DFT results

formula	space group	case	functional	remark	heat of formation [eV/atom]
NiBSb₂	P-4m2	-	r2SCAN+rVV10	-	-0.07
SrAgBi	P6₃mc	-	PBEsol	-	-0.63
HfGeO₄	P4/nbm	-	LDA	-	-2.94
ZnₓPb₁₋ₓSe (x = 0.857)	F-43m	randomly mixed alloy	r2SCAN	The cell didn't keep the structure that is given, since its atoms moved up to 1.3 Å from their sites, so its values are those of a distorted form	-0.75
Au4In	Imma	-	PET-OMat-S (machine-learned potential)	-	-0.10
Bi₂MgO₄	C2/m	-	r2SCAN	-	-1.72
Ta₂Ag₃	I4/mmm	-	revTPSS	doubtful: it includes the strain energy of another functional's geometry	0.30
ordered Sc₀.₅Al₀.₅N	Cmmm	-	r2SCAN	-	-1.70
Gd4GaSbS9	Aea2	-	PBE	-	-1.56
TiPdZn	Ama2	-	r2SCAN	-	-0.50
FeP₄	P2₁/c	-	r2SCAN	-	-0.29
TaNb₁₄Mo	P4/mmm	-	r2SCAN	-	-0.01